Zr3O2N2I2 [P-3m1, trigonal]; r2SCAN+rVV10; unit cell volume (Z = 1): 158.1 Å³; volume per atom: 17.57 Å³
CsGaI4 [I41/a]; r2SCAN+rVV10; volume of the unit cell: 1126 Å³; number of formula units Z: 4
LiMnFe2O4 [P1]; r2SCAN+U; unit cell volume: 78.64 Å³; number of formula units Z: 1
SnPbGe6Se6Te2 [Pm, monoclinic]; DFT-PBEsol; cell volume V (Z = 1): 388.3 Å³; volume per atom: 24.27 Å³